[HSE06+SOC] CuAu-ordered Ga2SbAs (space group P-4m2), holes: peak τ-scaled power factor σS²/τ at room temperature under the constraint abs(S) ≥ 100 μV K⁻¹ = 4.2 ×10¹⁰ W/(m K² s), peak τ-scaled power factor σS²/τ at 600 K under the constraint abs(S) ≥ 100 μV K⁻¹ = 16 ×10¹⁰ W/(m K² s), peak τ-scaled power factor σS²/τ at 900 K under the constraint abs(S) ≥ 100 μV K⁻¹ = 35 ×10¹⁰ W/(m K² s)
[r2SCAN+SOC] tetragonal BiGaO₂S (space group P4mm), holes in the valence band: max. power factor/τ (T = 300 K) = 38 ×10¹⁰ W/(m K² s), max. power factor/τ (T = 600 K) = 89 ×10¹⁰ W/(m K² s), max. power factor/τ (T = 900 K) = 120 ×10¹⁰ W/(m K² s)
[r2SCAN+SOC] rhombohedral InGeTe₃ (space group R3̄), holes in the valence band (remark: The undoped crystal's own electrons and holes change the coefficient by 10 μV/K or more up to 10¹⁹ per cm³ at 900 K, and the second set's often at heavier doping and lower temperature too. Those values hang on the gap, and on giving electrons and holes the same relaxation time. r2SCAN usually makes a gap too narrow. HSE06 gives these bands a gap of 0.95 eV): max. power factor/τ (T = 300 K) = 14 ×10¹⁰ W/(m K² s), max. power factor/τ (T = 600 K) = 28 ×10¹⁰ W/(m K² s), max. power factor/τ (T = 900 K) = 35 ×10¹⁰ W/(m K² s)
[r2SCAN+SOC] orthorhombic Cu₂SiTe₂Se (space group Cmc2₁), holes in the valence band (remark: The undoped crystal's own electrons and holes change the coefficient by 10 μV/K or more up to 10¹⁹ per cm³ at 600 K and up to 10²⁰ at 900 K, and the second set's often at heavier doping and lower temperature too. Those values, of which some even have their sign reversed, hang on the gap, and on giving electrons and holes the same relaxation time. r2SCAN usually makes a gap too narrow. HSE06 gives these bands a gap of 0.94 eV): max. power factor/τ (T = 300 K) = 11 ×10¹⁰ W/(m K² s), max. power factor/τ (T = 600 K) = 25 ×10¹⁰ W/(m K² s), max. power factor/τ (T = 900 K) = 38 ×10¹⁰ W/(m K² s)